First-principles data

compound  space group  functional  result
CaAl2Se4  P4/nbm  r²SCAN+rVV10  energy above the hull (EAH) 8 meV per atom; atomisation energy per atom 4.32 eV/atom; mass density 3.92 g/cm3
BaCaSe₂  P4/nmm  r²SCAN+rVV10  energy above the hull (EAH) 78 meV per atom; atomisation energy per atom 4.75 eV/atom; mass density 4.44 g/cm3
B₂O₁₀V₅  P2₁2₁2  r²SCAN+U  energy above the hull (EAH) 39 meV per atom; mass density 4.19 g/cm3
F₆HgTh  Fm3̄m  r²SCAN  energy above the hull (EAH) 131 meV per atom; atomisation energy per atom 4.71 eV/atom; mass density 4.88 g/cm3; formation energy with SOC -3.240 eV/atom
CsSc5S8  C2/m  r²SCAN  energy above the hull (EAH) 2 meV per atom; atomisation energy per atom 5.35 eV/atom; mass density 3.15 g/cm3
Ba₃S₅Sn  I4/mcm  r²SCAN+rVV10  energy above the hull (EAH) 22 meV per atom; atomisation energy per atom 4.69 eV/atom; mass density 4.51 g/cm3; formation energy with SOC -1.851 eV/atom
NaIrIO6  P312  r²SCAN  energy above the hull (EAH) 58 meV per atom; atomisation energy per atom 3.74 eV/atom; mass density 6.14 g/cm3; formation energy with SOC -0.794 eV/atom
O₈SrTiV₂  C2/m  r²SCAN  energy above the hull (EAH) 5 meV per atom; atomisation energy per atom 6.17 eV/atom; mass density 3.52 g/cm3
K2PuSe3  C2/m  r²SCAN+rVV10  energy above the hull (EAH) 0.0 meV per atom; atomisation energy per atom 3.89 eV/atom; mass density 5.08 g/cm3; formation energy with SOC -1.621 eV/atom
Ca₂N₃Nb  Cmce  r²SCAN  energy above the hull (EAH) 108 meV per atom; atomisation energy per atom 5.47 eV/atom; mass density 3.84 g/cm3
Br₆K₂NaSc  P2₁/c  r²SCAN+rVV10  energy above the hull (EAH) 0.0 meV per atom; atomisation energy per atom 3.57 eV/atom; mass density 3.42 g/cm3
Ca5MgS6  C2/m  r²SCAN  energy above the hull (EAH) 24 meV per atom; atomisation energy per atom 4.79 eV/atom; mass density 2.60 g/cm3
Ag₆BaO₄  Pnna  r²SCAN  energy above the hull (EAH) 0.0 meV per atom; atomisation energy per atom 3.47 eV/atom; mass density 7.30 g/cm3
In₂Se₂Te  C2/m  r²SCAN+rVV10  energy above the hull (EAH) 43 meV per atom; atomisation energy per atom 3.19 eV/atom; mass density 5.86 g/cm3; formation energy with SOC -0.545 eV/atom
AlCoGaO₄  P4₁22  r²SCAN+U  energy above the hull (EAH) 65 meV per atom; mass density 5.28 g/cm3
Ca₂NBr (calcium nitride bromide)  R3̄m  r²SCAN  energy above the hull (EAH) 0.0 meV per atom; atomisation energy per atom 4.21 eV/atom; mass density 3.55 g/cm3
CsBSe3  P21/c  r²SCAN+rVV10  energy above the hull (EAH) 0.0 meV per atom; atomisation energy per atom 3.74 eV/atom; mass density 4.48 g/cm3
Hg₄MnTe₅  I4̄  r²SCAN+rVV10  energy above the hull (EAH) 9 meV per atom; atomisation energy per atom 2.13 eV/atom; mass density 7.33 g/cm3; formation energy with SOC -0.245 eV/atom
C₈H₄Cu₃N₇  C2/c  r²SCAN+rVV10  energy above the hull (EAH) 265 meV per atom; atomisation energy per atom 5.16 eV/atom; mass density 2.71 g/cm3
CsRa2Co2F9  R3m  r²SCAN+U  energy above the hull (EAH) 0.0 meV per atom; mass density 6.52 g/cm3; formation energy with SOC -3.220 eV/atom
SrSnSe3  Pnma  r²SCAN+rVV10  energy above the hull (EAH) 2 meV per atom; atomisation energy per atom 3.92 eV/atom; mass density 5.70 g/cm3; formation energy with SOC -1.216 eV/atom
HfS₄Tl₄  P1̄  r²SCAN+rVV10  energy above the hull (EAH) 0.0 meV per atom; atomisation energy per atom 4.10 eV/atom; mass density 7.93 g/cm3; formation energy with SOC -0.888 eV/atom
AlCe₃S₆  Cmc2₁  r²SCAN  energy above the hull (EAH) 0.0 meV per atom; atomisation energy per atom 5.48 eV/atom; mass density 4.18 g/cm3
MgNa₂Te₄Zr  P2/m  r²SCAN+rVV10  energy above the hull (EAH) 12 meV per atom; atomisation energy per atom 3.60 eV/atom; mass density 4.88 g/cm3; formation energy with SOC -1.084 eV/atom